Calculated properties

Ca2CrAl3 in P63/mmc by DFT-r2SCAN → magnitude of the Cr quadrupole coupling constant 3.20 MHz, position of the highest-frequency peak in the chromium NQR spectrum 1.73 MHz, main component Vzz of the EFG tensor at Al -1.86 ×10²¹ V/m², magnitude of the Al quadrupole coupling constant 6.60 MHz, position of the highest-frequency peak in the aluminum NQR spectrum 1.96 MHz
VCrPt6 in P-6m2 by DFT-r2SCAN → magnitude of the Cr quadrupole coupling constant 3.09 MHz, position of the highest-frequency peak in the chromium NQR spectrum 1.54 MHz
Ti3NiIr2Zn2Al in Amm2 by DFT-r2SCAN → magnitude of the Zn quadrupole coupling constant 11.2 MHz, position of the highest-frequency peak in the zinc NQR spectrum 3.29 MHz, main component Vzz of the EFG tensor at Al 1.26 ×10²¹ V/m², EFG asymmetry parameter η at the Al site 0.41, magnitude of the Al quadrupole coupling constant 4.48 MHz, position of the highest-frequency peak in the aluminum NQR spectrum 1.30 MHz
LaInTeO6 in P312 by DFT-r2SCAN → magnitude of the O quadrupole coupling constant 6.29 MHz, position of the highest-frequency peak in the oxygen NQR spectrum 1.77 MHz